Crystal, Symmetry, System, Method, Result
GaAuSc2, P4/mmm, -, r2SCAN, mean Bader charge (Sc) 1.54 e; mean Bader charge (Au) -1.66 e; mean Bader charge (Ga) -1.41 e
Zn5Ag, Amm2, -, r2SCAN, reflectance (450 nm) 78 %; reflectance (550 nm) 73 %; reflectance (633 nm) 70 %; reflectance (650 nm) 70 %
hcp Al, P63/mmc, +0.8% uniaxial strain along [0001], HISS, "mean Fermi velocity 16.99 10⁵ m/s; energy relative to the unstrained cell 0.473 meV/atom; uniaxial stress, positive in tension 1.256 GPa"
OsFrF6, R-3, "(11-20) face, 12.1 Å thick", r²SCAN+D3(BJ)-ATM, largest spin moment on one atom 1.670 μB
C2221 BaNb2O6(021) on P-4m2 Ga2AsP(001) [zincblende (100)], -, -, r²SCAN+rVV10, work of separation 0.61 J/m²; shortest distance across 1.94 Å; interface dipole -2.08 eV
Zn3B7O13Cl, F-43c, -, r²SCAN with spin–orbit coupling, r2SCAN gap with the coupling 5.66 eV
AlYTeO6, P-31c, n-type carriers, r²SCAN with spin–orbit coupling, Seebeck coefficient at 300 K (doping 1e+18 per cm³) -425 μV/K; Seebeck coefficient at 300 K (doping 1e+19 per cm³) -232 μV/K; Seebeck coefficient at 300 K (doping 1e+20 per cm³) -84 μV/K; Seebeck coefficient at 300 K (doping 1e+21 per cm³) -63 μV/K
ZnCuAgY3Cd3, P-6, -, PET-OMat-S (machine-learned potential), shear modulus (Hill average) 27.28 GPa; Young's modulus (Hill average) 72.17 GPa; elastic constant C11 98.99 GPa; elastic constant C12 45.17 GPa; elastic constant C13 58.88 GPa; elastic constant C33 86.72 GPa